Simulation summary

When In3PdSc8 in No. 186 is calculated with DFT-r2SCAN, the E_hull is 3 meV atom⁻¹, the E_coh per atom is 4.15 eV per atom, the Fermi-level density of states is 0.49 per eV per atom, the γ_bare is 13.7 mJ/(mol K²) and the density is 4.98 g/cm3.
We ran DFT-r2SCAN on CoFeBaAs2 in No. 119 and found that its E_hull is 48 meV atom⁻¹, its E_coh per atom is 4.08 eV per atom, its Fermi-level density of states is 0.39 per eV per atom, its γ_bare is 4.55 mJ/(mol K²) and its density is 6.43 g/cm3.
We ran DFT-r2SCAN on Ni3CoLa2Ge4 in No. 115 and found that its E_hull is 9 meV atom⁻¹, its E_coh per atom is 4.87 eV per atom, its Fermi-level density of states is 0.56 per eV per atom, its γ_bare is 13.2 mJ/(mol K²) and its density is 7.79 g/cm3.
We ran DFT-r2SCAN on Cr3Mo2B4 in No. 14 and found that its E_hull is 11 meV atom⁻¹, its E_coh per atom is 5.58 eV per atom, its Fermi-level density of states is 0.58 per eV per atom, its γ_bare is 12.24 mJ/(mol K²) and its density is 7.58 g/cm3.
When CuPd14Ta in No. 123 is calculated with DFT-r2SCAN, the E_hull is 21 meV atom⁻¹, the E_coh per atom is 4.51 eV per atom, the Fermi-level density of states is 0.82 per eV per atom, the γ_bare is 31.0 mJ/(mol K²), the density is 12.12 g/cm3 and the formation enthalpy with spin-orbit coupling is -0.179 eV per atom.
When La5SrN6 in No. 12 is calculated with DFT-r2SCAN, the E_hull is 50 meV atom⁻¹, the E_coh per atom is 5.52 eV per atom, the Fermi-level density of states is 0.77 per eV per atom, the γ_bare is 21.7 mJ/(mol K²) and the density is 6.48 g/cm3.
We ran DFT-r2SCAN on Lu4C7 in No. 14 and found that its E_hull is 0.0 meV atom⁻¹, its E_coh per atom is 6.87 eV per atom, its Fermi-level density of states is 0.02 per eV per atom, its γ_bare is 0.6 mJ/(mol K²) and its density is 8.91 g/cm3.
We ran DFT-r2SCAN on PtV6Ge in No. 200 and found that its E_hull is 17 meV atom⁻¹, its E_coh per atom is 5.12 eV per atom, its Fermi-level density of states is 1.10 per eV per atom, its γ_bare is 20.80 mJ/(mol K²), its density is 8.75 g/cm3 and its formation enthalpy with spin-orbit coupling is -0.428 eV per atom.
When Co10ZrSc in No. 47 is calculated with DFT-r2SCAN, the E_hull is 59 meV atom⁻¹, the E_coh per atom is 4.84 eV per atom, the Fermi-level density of states is 0.85 per eV per atom, the γ_bare is 24.1 mJ/(mol K²) and the density is 7.76 g/cm3.
When Au6Ca2GeSi in No. 59 is calculated with DFT-r2SCAN, the E_hull is 77 meV atom⁻¹, the E_coh per atom is 3.79 eV per atom, the Fermi-level density of states is 0.29 per eV per atom, the γ_bare is 6.7 mJ/(mol K²), the density is 10.5 g/cm3 and the formation enthalpy with spin-orbit coupling is -0.486 eV per atom.
When NpNiTlSe3 in No. 11 is calculated with r2SCAN+rVV10, the E_hull is 53 meV atom⁻¹, the E_coh per atom is 4.36 eV per atom, the Fermi-level density of states is 0.30 per eV per atom, the γ_bare is 4.26 mJ/(mol K²), the density is 7.50 g/cm3 and the formation enthalpy with spin-orbit coupling is -0.935 eV per atom.
When Ni3Cr2SbP6O24 in No. 146 is calculated with r2SCAN+U, the E_hull is 120 meV atom⁻¹, the Fermi-level density of states is 0.20 per eV per atom, the γ_bare is 16.9 mJ/(mol K²), the density is 3.81 g/cm3 and the formation enthalpy with spin-orbit coupling is -2.064 eV per atom.